GGA-PBEsol gives BaPd3Au2 (P6/mmm) a unit cell volume (6 atoms) of 118.9 Å³.
r²SCAN gives Sc4BN5 (Cmc21) a unit cell volume (Z = 4) of 449.6 Å³.
GGA-PBEsol predicts that YMnRuGe2 (F222) has a unit cell volume of 336.3 Å³ and a number of formula units Z of 4.
GGA-PBEsol gives K2NaAs (P63/mmc) a unit cell volume of 254.3 Å³ and a number of atoms in the cell of 8.